First-principles data

## rhombohedral Mg2Cd2S3Se (R-3m)
DFT-PBEsol results
formation energy: -0.97 eV per atom

## Y2GeBr2 (R-3m)
PET-OMat-S+D3(BJ) (machine-learned potential) results
formation energy: -1.67 eV per atom

## orthorhombic silver dicyanamide (AgC2N3) (Pnma)
r²SCAN+rVV10 results
formation energy: 0.40 eV per atom

## ScPt9Sn2 (P4/mmm)
DFT-r2SCAN results
formation energy: -0.64 eV per atom

## Ag2TeCl6 (R-3)
r²SCAN+rVV10 results
formation energy: -0.72 eV per atom

## orthorhombic Cu2Se3 (Cmc21)
r²SCAN+rVV10 results
formation energy: -0.15 eV per atom

## Ti3Zn2Ga (P-3m1)
BEEF-vdW results
formation energy: -0.25 eV per atom

## tetragonal CsCa2Cr2H11 (I4/mmm)
DFT-r2SCAN results
formation energy: -0.38 eV per atom

## trigonal Hf2Sn3S4Se6 (P3m1)
rev-vdW-DF2 results
formation energy: -0.84 eV per atom

## monoclinic AlGaS2 (Cm)
SevenNet-l3i5+D3(BJ) (machine-learned potential) results
formation energy: -0.85 eV per atom

## monoclinic Hg2CdS3 (Cc)
r²SCAN+rVV10 results
formation energy: -0.39 eV per atom

## tetragonal Mg2ZnIn (P4/mmm)
DFT-r2SCAN results
formation energy: -0.07 eV per atom